Calculated properties

* Pr2O2Te [I4/mmm, tetragonal], electron trapped by its own lattice distortion: DFT (r2SCAN) (remark: no self-trapped carrier was found) self-trapping energy 0.00 eV
* Cu2ZnIn2S5 [Cm, monoclinic], small hole polaron: DFT (r2SCAN) (remark: no self-trapped carrier was found) self-trapping energy 0.00 eV
* Nb2SiTe4 [P21/c], self-trapped hole: r2SCAN+rVV10 (remark: no self-trapped carrier was found) self-trapping energy 0.00 eV
* SrBi2O6 [P-31m, trigonal], small hole polaron: DFT (r2SCAN) self-trapping energy 0.58 eV, energy level above the valence band maximum 1.54 eV, energy cost of the lattice distortion 0.96 eV, hopping barrier 0.15 eV
* MgZn2Te3 [Cc, monoclinic], small hole polaron: r2SCAN+rVV10 (remark: no self-trapped carrier was found) self-trapping energy 0.00 eV
* LaAgOS [P4/nmm], self-trapped electron: DFT (r2SCAN) (remark: The perfect crystal gains by a distortion that a defect or a carrier set off in another calculation, so it is probably unstable at 0 K, and these numbers are for the undistorted form; no self-trapped carrier was found) self-trapping energy 0.00 eV
* Zn2SeS [P-4m2, tetragonal], small hole polaron: DFT (r2SCAN) (remark: no self-trapped carrier was found) self-trapping energy 0.00 eV
* pyrochlore Sc2Si2O7 [Fd-3m], self-trapped hole: DFT (r2SCAN) self-trapping energy 0.56 eV, energy level above the valence band maximum 1.68 eV, energy cost of the lattice distortion 1.12 eV